Compound & Space group & Functional & d(log moment)/d(log volume) & Bulk modulus B [GPa] \\
\hline
TiCo8 & I4/mmm & r²SCAN & 0.55 & 194 \\
GdIrSi & Pnma, #62 & r²SCAN & 0.04 & 139 \\
Ti$_{4}$SnC$_{2}$ & R$\bar{3}$m, #166 & r²SCAN & 5.72 & 142 \\
Sr2CaGa & I-4 & r²SCAN & 0.82 & 21.0 \\
Ti$_{2}$NiPtAl$_{2}$ & P$\bar{6}$m2, #187 & r²SCAN & 1.99 & 154 \\
Ti5NbAl6 & Immm & r²SCAN & 8.78 & 120 \\
Ba$_{4}$Ag$_{2}$In & R$\bar{3}$m, #166 & r²SCAN & 0.59 & 18.8 \\
Ba$_{2}$SrFeO$_{6}$ & Fm$\bar{3}$m, #225 & r²SCAN+U & 0.26 & 110 \\